First-principles data

1. Ta₂O₅ (Pmmn): GGA-PBEsol lowest optical phonon at the zone centre (negative if imaginary) 14.95 cm⁻¹, mean lattice thermal conductivity at 300 K 13.00 W/(m K), mean lattice thermal conductivity at 300 K with a single isotope of each element 13.01 W/(m K) [lab value: Ta2O5 (phase not stated): thermal conductivity 0.12 W/(m K) (cross-plane, 0.5-2.0 um sputtered film on silicon)]
2. MoNi₃ (Pmmm), with the lattice vectors of MoPt₃: GGA-PBEsol lowest optical phonon at the zone centre (negative if imaginary) -40.25 cm⁻¹
3. AgMg2AlS4 (I-42m): PET-MAD-S 1.6 (machine-learned potential) lowest optical phonon at the zone centre (negative if imaginary) 64.98 cm⁻¹, mean lattice thermal conductivity at 300 K 3.582 W/(m K), lattice thermal conductivity across the c axis at 300 K 3.486 W/(m K), lattice thermal conductivity along the c axis at 300 K 3.775 W/(m K), mean lattice thermal conductivity at 300 K with a single isotope of each element 3.622 W/(m K)
4. MgCd₂ZnO₄ (R3m): GGA-PBEsol lowest optical phonon at the zone centre (negative if imaginary) 30.82 cm⁻¹
5. CdZn₃Se₂STe (Cm): DFT-LDA lowest optical phonon at the zone centre (negative if imaginary) 51.31 cm⁻¹
6. V₄AgAlC₂ (P6̄m2): PET-OMat-S (machine-learned potential) lowest optical phonon at the zone centre (negative if imaginary) 71.69 cm⁻¹
7. CaHgAsCl (R3̄m): rVV10 lowest optical phonon at the zone centre (negative if imaginary) 28.06 cm⁻¹
8. SrPtTe (I41md), on the lattice of BaPtTe: PET-OMat-S (machine-learned potential) lowest optical phonon at the zone centre (negative if imaginary) 23.09 cm⁻¹
9. Ba₁₀CaLa (I4/mmm), +2% (100) biaxial strain: MACE-MPA-0 (machine-learned potential) lowest optical phonon at the zone centre (negative if imaginary) 23.63 cm⁻¹
10. Cu₃AsTe₂Se₂ (C2), +3% [001] uniaxial strain, lateral dimensions fixed: SevenNet-l3i5 (machine-learned potential) lowest optical phonon at the zone centre (negative if imaginary) 48.15 cm⁻¹
11. AuNi₂In (I4̄m2): BEEF-vdW lowest optical phonon at the zone centre (negative if imaginary) 107.5 cm⁻¹
12. YSc₃C₂Te₂ (P3m1): GGA-PBEsol lowest optical phonon at the zone centre (negative if imaginary) 77.39 cm⁻¹, resistivity from phonons at 300 K (in the basal plane) 32.92 μΩ cm, electron-phonon coupling constant λ 0.327, electrons' mean free path at 300 K 5.457 nm